First-principles data

crystal; symmetry; case; method; remark; highest zone-center phonon [cm⁻¹]
monoclinic Ba2LaMoO6; P21/c, monoclinic; -; r2SCAN+U; without LO-TO splitting; 760
monoclinic Cu4CoGe2S7; C2, monoclinic; -; r²SCAN; without LO-TO splitting; 392
wurtz-kesterite copper zinc silicon sulfide; -; uniaxial strain ε = -1% along [100]; PBEsol; without LO-TO splitting; 509
tetragonal ordered Hg0.5Zn0.5Se; I-42d, tetragonal; -; r2SCAN+rVV10; without LO-TO splitting; 222
ZrRuAl; P-62m; -; PET-OMat-S (machine-learned potential); without LO-TO splitting; 332
tetragonal ordered Mg0.6Zn0.4Se; I-4m2, tetragonal; -; HSE06; without LO-TO splitting; 343
monoclinic LaAgTeSe; P21/c, monoclinic; -; r2SCAN+rVV10; without LO-TO splitting; 175
rhombohedral Y2SeH4; R-3m, rhombohedral; -; MACE-MPA-0 (machine-learned potential); without LO-TO splitting; 1145
orthorhombic WAlO4; Cmmm, orthorhombic; (001)-plane biaxial strain: +2%, cell clamped out of plane; PBEsol; without LO-TO splitting; 811
Ga4SnBi2Se; I-42m; on the lattice of Ga4SnSb2Se; SevenNet-l3i5+D3(BJ) (machine-learned potential); without LO-TO splitting; 230
orthorhombic Ca4NiCu3; Pmm2, orthorhombic; -; PET-OMat-S (machine-learned potential); without LO-TO splitting; 203
trigonal PtZr2S3Se3; P3m1, trigonal; -; r2SCAN+rVV10; without LO-TO splitting; 333